{"formula": "Cs₂PdC₂", "sg": "P-3m1, No. 164", "xc": "r2SCAN", "heat capacity at constant volume (50 K) [J/(mol K)]": 57.0, "heat capacity at constant volume (100 K) [J/(mol K)]": 77.0, "heat capacity at constant volume (200 K) [J/(mol K)]": 97.0, "heat capacity at constant volume (298 K) [J/(mol K)]": 106.0, "heat capacity at constant volume (600 K) [J/(mol K)]": 115.5, "heat capacity at constant volume (1000 K) [J/(mol K)]": 120.0}
{"formula": "BiAs₃", "sg": "R-3m, No. 166", "xc": "r2SCAN+rVV10", "E_above_hull [meV/atom]": 28, "cohesion energy [eV atom⁻¹]": 2.93, "density of states at the Fermi level [per eV per atom]": 0.12, "bare Sommerfeld coefficient [mJ/(mol K²)]": 1.16, "ρ_calc [g/cm^3]": 6.87, "spin-orbit-corrected formation energy per atom [eV atom⁻¹]": 0.027}
{"formula": "La₂MgIr₃Sn₄", "sg": "P-4m2, No. 115", "xc": "r2SCAN", "E_above_hull [meV/atom]": 64, "cohesion energy [eV atom⁻¹]": 5.04, "density of states at the Fermi level [per eV per atom]": 0.59, "bare Sommerfeld coefficient [mJ/(mol K²)]": 13.9, "ρ_calc [g/cm^3]": 9.88, "spin-orbit-corrected formation energy per atom [eV atom⁻¹]": -0.639}
{"formula": "Mo₃Mn₃Si₂", "sg": "R32, No. 155", "xc": "r2SCAN", "E_above_hull [meV/atom]": 140, "cohesion energy [eV atom⁻¹]": 4.65, "density of states at the Fermi level [per eV per atom]": 0.56, "bare Sommerfeld coefficient [mJ/(mol K²)]": 10.48, "ρ_calc [g/cm^3]": 7.85}